compound; theory; remark; vibrational entropy at 300 K [k_B per atom]; zero-point energy [meV/atom]
glassy iron-phosphorus (86 at.% Fe and 14 at.% P); r2SCAN; "a learned potential made the glass; some cells are partly ordered"; 3.49; 38.8